Simulation summary

r²SCAN + spin-orbit coupling predicts that BeCl4KNa in P21/m has a magnitude of the valence-band spin splitting of 0.00 meV, a valence-band spin-splitting coefficient α of 0.00 eV Å, a conduction-band spin splitting of 0.00 meV and a spin-splitting parameter α of the conduction band of 0.00 eV Å.
HSE gives C10H8CdCl2N2 in Pban a theoretical smallest direct band-gap energy E_g,dir of 4.24 eV and a theoretical band gap in the presence of spin-orbit coupling of 3.93 eV.
r²SCAN gives Sc3Zn2Zr in P4/mmm an average Sc Bader charge of 1.31 e, an average Zr Bader charge of -0.98 e and an average Zn Bader charge of -1.47 e.
r²SCAN gives AgKN2O6 in P21/c an average K Bader charge of 0.91 e, an average Ag Bader charge of 0.78 e, an average N Bader charge of 0.89 e and an average O Bader charge of -0.58 e.
r²SCAN+rVV10 predicts that CrSe8Zr3 in R-3m has a compression modulus of 34 GPa.
DD-RSH-CAM predicts that a Cl dopant on an O site (Cl_{O}) in AgLa3O6 in P2/m (site 4o at 0.14 0.25 0.83) has a charge-state transition level (+/0) referenced to the VBM of 2.12 eV, a donor ionization energy (+/0) of 1.31 eV, an acceptor ionization energy (0/-) of 2.57 eV and a charge-state transition level (0/-) under the CBM of 0.86 eV.
r²SCAN gives the (0001) surface plane of Al3Gd in R-3m (Gd termination above 3 Al) a vacuum work function of 3.81 eV.
r²SCAN predicts that Cs3O12S3Yb in Cc has a nearest-neighbour S–O distance of 1.46 Å, a nearest-neighbour Yb–O distance of 2.19 Å and a nearest-neighbour Cs–O distance of 3.06 Å.
HSE gives delta-AlHO2 in Pmn21 a ΔE_f of -2.36 eV/atom. Experiment gives Al2O3(H2O) (α-Al2O3·H2O) a formation enthalpy of -471.8 kcal/mol (298.16 K).
r²SCAN gives BaPt12 in I4/mmm a density of 18.28 g/cm³, an E_coh per atom of 5.54 eV/atom and an electronic density of states at the Fermi level N(E_F) of 1.168 per eV per atom.
r²SCAN gives Ti2CuSn in P63/mmc (remark: the magnetic order is undecided) a net magnetization of 0.07 μ_B/atom.
r²SCAN+U gives IrO12Sc2Ti3 in P2/c a ΔE_f of -2.90 eV/atom.
r²SCAN+rVV10 gives ErPaS6Sr2 in P21/c a m_h at 4° to the (001) plane normal of 1.3 m₀, a hole effective mass at 4° from the a axis of 5.9 m₀ and a b-axis hole mass m_h,b of 6.5 m₀.
r²SCAN predicts that Ni2GeSi in P21/m has a ρ × λ (worst axis) of 16.3 ×10⁻¹⁶ Ω m².
r²SCAN predicts that InYbZn in P63/mmc has a compression modulus of 54 GPa.
r²SCAN predicts that PtRuSn2Ta2 in I-42d has a distance to the convex hull of 0.0 meV per atom, an E_coh per atom of 6.21 eV/atom, a density of 12.48 g/cm³ and a formation energy with SOC of -0.473 eV/atom.
r²SCAN+rVV10 gives NbP(001) [I41md] on top of ScAl3C3(10-10) [P63/mmc] a shortest distance across the interface of 2.29 Å and an interface dipole barrier of 0.271 eV.
r²SCAN+U gives Ca8Cr3IrO24V4 in P-1 a volume of 10.7 Å3/atom.
r²SCAN + spin-orbit coupling gives electron carriers in Na2Mg(SeO4)2·2H2O in P-1 a Seebeck coefficient (1e+18 cm⁻³ doping, 600 K) of -507 μV/K, a Seebeck coefficient (1e+19 cm⁻³ doping, 600 K) of -311 μV/K and a Seebeck coefficient (1e+20 cm⁻³ doping, 600 K) of -134 μV/K.
r²SCAN predicts that DyNaP2S6 in P-1 has a volume of 22.6 Å3/atom.
r²SCAN+rVV10 gives zinc-blende GaAs in F-43m a density of 5.34 g/cm³ and an E_coh per atom of 3.49 eV/atom. In experiments on it, the density is 5.32 g/cm³ (cubic, 298 K) and the cohesive energy is 3.26 eV per atom.
r²SCAN gives chalcopyrite CuInS2 (at 300 K) a cutoff frequency for 50% of the phonon heat transport of 36 cm^-1 and a cutoff frequency for 90% of the phonon heat transport of 80 cm^-1.
HSE gives La2GeWO8 in I-4 a high-frequency dielectric constant of 3.91, a refractive index (RI) of 1.98, a birefringence Δn of 0.031, a normal-incidence reflectance below the band gap of 0.108 and an optical polarizability of 19.3 Å³ per formula unit.
r²SCAN gives RbCrSe2 in R3m a hole effective mass in the ab plane of 1.8 m₀.